Computed values

## ScTiPt4Al2 intermetallic (P4/mmm), keeping the ScTiNi4Al2 lattice
PBEsol results
lowest optical phonon at the zone centre (negative if imaginary): 17.90 cm⁻¹

## rubidium indium bismuth iodide Rb2InBiI6 (R3), external pressure of 1 GPa
r²SCAN results
lowest optical phonon at the zone centre (negative if imaginary): 16.87 cm⁻¹

## In2Ga2Sb3As (P3m1), -3% (0001) biaxial strain
PET-MAD-S 1.6 (machine-learned potential) results
lowest optical phonon at the zone centre (negative if imaginary): 29.29 cm⁻¹

## Nb5Ag intermetallic (Cmmm), uniaxial strain ∥ [100]: -1.5%
HSE06 results
lowest optical phonon at the zone centre (negative if imaginary): 99.41 cm⁻¹

## strontium aluminum gallium germanide SrAl2GaGe (Imm2)
PET-MAD-S 1.6 (machine-learned potential) results
lowest optical phonon at the zone centre (negative if imaginary): 46.10 cm⁻¹

## Rb2AuAgTe2 (C2/m)
PBEsol results
lowest optical phonon at the zone centre (negative if imaginary): 11.53 cm⁻¹
mean electronic relative permittivity: 5.329
long-wavelength refractive index (mean over directions): 2.308

## InSbTe3 (Cmc21)
rVV10 results
lowest optical phonon at the zone centre (negative if imaginary): 28.26 cm⁻¹

## magnesium silver tin sulfide MgAg2SnS4 (P-42m)
PBEsol results
lowest optical phonon at the zone centre (negative if imaginary): 20.13 cm⁻¹